First-principles data

| crystal | space group | method | result |
|---|---|---|---|
| RbK2CuF8 | P2/m, No. 10 | r2SCAN meta-GGA | largest spin moment within a sphere 0.51 μB |
| V12Sn3Bi | Pmmm, No. 47 | r2SCAN meta-GGA | largest spin moment within a sphere 0.98 μB |
| CsGd(NH2)4 | Cc, No. 9 | r2SCAN meta-GGA | largest spin moment within a sphere 6.89 μB; mean spin splitting in the top 1 eV of filled states 0.006 eV; mean spin splitting in the bottom 1 eV of empty states 0.002 eV |
| Mn2VSbO6 | P21/c | r2SCAN+U | largest spin moment within a sphere 4.20 μB; best other order less best altermagnet -3.4 meV per magnetic atom |
| CoAuF5 | C2/c, No. 15 | r2SCAN+U | largest spin moment within a sphere 2.60 μB; mean spin splitting in the top 1 eV of filled states 0.008 eV; mean spin splitting in the bottom 1 eV of empty states 0.023 eV; best other order less best altermagnet 1.2 meV per magnetic atom |
| Y6AgAl | I4/mmm, No. 139 | r2SCAN meta-GGA | largest spin moment within a sphere 0.37 μB |
| Ta2Mn3Ni | R-3m, No. 166 | r2SCAN meta-GGA | largest spin moment within a sphere 2.93 μB |
| MnS2O6F2 | P-3 | r2SCAN+U+rVV10 | largest spin moment within a sphere 4.29 μB |
| K2CuF5 | P4/mmm, No. 123 | r2SCAN meta-GGA | largest spin moment within a sphere 1.14 μB |
| Ce3GaBr3 | Pm-3m | r2SCAN+rVV10 | largest spin moment within a sphere 1.09 μB |
| Nb2Fe3Ge | R-3m, No. 166 | r2SCAN meta-GGA | largest spin moment within a sphere 2.48 μB |
| SrMnGe2 | P21/m, No. 11 | r2SCAN meta-GGA | largest spin moment within a sphere 3.70 μB |
| CuZnF4 | C2/c, No. 15 | r2SCAN+U | largest spin moment within a sphere 0.80 μB; best other order less best altermagnet -1.2 meV per magnetic atom |
| Ti6TaIn5 | Cmmm, No. 65 | r2SCAN meta-GGA | largest spin moment within a sphere 0.68 μB; best other order less best altermagnet -7.7 meV per magnetic atom |
| K2Na2Gd4Nb2O13 | C2/c, No. 15 | r2SCAN meta-GGA | largest spin moment within a sphere 6.87 μB; best other order less best altermagnet -0.3 meV per magnetic atom |
| LiNi2TeO6 | R3 | r2SCAN+U | largest spin moment within a sphere 1.67 μB |